Calculated properties

[HISS] W5Mo (space group Cmmm): calculated band gap = 0.00 eV
[r2SCAN meta-GGA] CuInTiSe3 (space group P2_1/m): reflectance (450 nm) = 39 %, reflectance (550 nm) = 43 %, reflectance (633 nm) = 43 %, reflectance (650 nm) = 43 %
[MACE-MPA-0+D3(BJ) (machine-learned potential)] chalcopyrite copper aluminum telluride, +3% (100) biaxial strain: lowest optical phonon at the zone centre (negative if imaginary) = 55.24 cm⁻¹
[HSE06 hybrid DFT] monoclinic zirconium oxide, N_{O}-La_{Zr} associate: transition level above valence band (+3/+1) = 1.62 eV, transition level below conduction band (+3/+1) = 3.59 eV, transition level above valence band (+1/0) = 2.04 eV, transition level below conduction band (+1/0) = 3.17 eV, transition level above valence band (0/-2) = 2.29 eV, transition level below conduction band (0/-2) = 2.92 eV
[r2SCAN+U] CrTaF6 (space group Fm-3m): sizes of spin moments (with spin-orbit coupling, Cr) = 3.92 μB
[r2SCAN meta-GGA] B3AsO6 (space group C2/c): electrons per atom (filled shells, O 2p) = 4.9, band centre from the valence band top (filled shells, O 2p) = -3.71 eV
[PET-OMAD-S (machine-learned potential)] MgCdZnHgS4 (space group I-4): formation energy = -0.76 eV per atom
[r2SCAN meta-GGA] ordered Sr1.5Ca0.5Ge (space group Ibam), (0 1 1) surface plane, top layer Ge, then Sr: outer atoms move out from slab middle (Ge) = -0.41 Å
[r2SCAN+rVV10] film of InP (110) [F-43m] on AgAlO2 (10-10) [P6_3/mmc]: work of separation = 0.691 J/m², shortest distance across = 2.25 Å, interface dipole = 0.388 eV
[r2SCAN+rVV10] RbGe2Br5 (space group Cmcm): energy above hull = 29 meV/atom, cohesive energy = 2.98 eV/atom, density = 4.19 g/cm³
[r2SCAN meta-GGA] Hf2Pd6Au (space group C2/m): volume = 16.1 Å³ per atom
[r2SCAN+U] La2MoO6 (space group I4_1/acd), NM calculation: formation energy = -3.15 eV per atom